Simulation summary

Ag$_{8}$Au$_{3}$ (space group C2/m, no. 12) was studied in EAM (force field), where its unit cell volume equals 369.8 Å³ and its number of formula units Z equals 2.

Within DFT-r2SCAN, AlMg (space group R$\bar{3}$m, no. 166) is found to have a unit cell volume (hexagonal axes, Z = 3) of 114.6 Å³.

YMgNO (space group P4/mmm, no. 123) was studied in DFT (LDA), where its cell volume V equals 49.20 Å³ and its number of formula units Z equals 1.

rhombohedral aluminum fluoride was studied in PET-MAD-S 1.6+D3(BJ) (machine-learned potential), where its unit cell volume (hexagonal axes, Z = 6) equals 252.0 Å³.

Within r2SCAN+rVV10, NbScF$_{7}$ (space group I4/mmm, no. 139) is found to have a unit cell volume of 464.0 Å³ and a number of formula units Z of 4.

NbPdAl (space group I4mm) was studied in DFT-PBEsol, where its unit cell volume equals 91.49 Å³ and its number of formula units Z equals 2.

Within r2SCAN+D3(BJ), palladium diselenide (space group Fd$\bar{3}$m, no. 227) is found to have a cell volume V (Z = 16) of 1091 Å³.

In$_{3}$Ir$_{2}$Sr (space group Cmcm, no. 63) was studied in DFT-r2SCAN, where its volume of the unit cell (24 atoms) equals 533.3 Å³ and its volume per atom equals 22.22 Å³.

lanthanum phosphide (space group P6$_{3}$/mmc, no. 194) was studied in DFT-HSE06, where its volume of the conventional unit cell equals 113.8 Å³ and its number of atoms in the cell equals 4.

Within PET-OMAD-S (machine-learned potential), germanium dioxide (space group Ibam, no. 72) is found to have a volume of the conventional unit cell of 535.6 Å³ and a number of atoms in the cell of 36.

zirconium trichloride (space group P6$_{3}$/mcm, no. 193) was studied in rev-vdW-DF2, where its volume of the conventional unit cell (8 atoms) equals 211.5 Å³ and its volume per atom equals 26.43 Å³.

Within DFT-PBE, Pt$_{3}$Nb$_{5}$B (space group P6$_{3}$/mcm, no. 193) is found to have a volume of the conventional unit cell of 288.5 Å³, a number of formula units Z of 2 and a volume per atom of 16.03 Å³.

MoTaSr$_{2}$O$_{6}$ (space group Fm$\bar{3}$m, no. 225) was studied in r2SCAN+U, where its conventional cell volume equals 531.6 Å³ and its number of atoms in the cell equals 40.

Within DFT-r2SCAN, NiAgPt$_{2}$Si$_{4}$ (space group Pm, no. 6) is found to have a cell volume V of 118.0 Å³, a number of atoms in the cell of 8 and a volume per atom of 14.75 Å³.

Zr$_{2}$GeSiO$_{8}$ (space group C2, no. 5) was studied in DFT-PBEsol, where its unit cell volume equals 583.0 Å³ and its number of formula units Z equals 2.

rhenium pentachloride (space group I4/m, no. 87) was studied in r2SCAN+rVV10, where its unit cell volume (12 atoms) equals 291.2 Å³.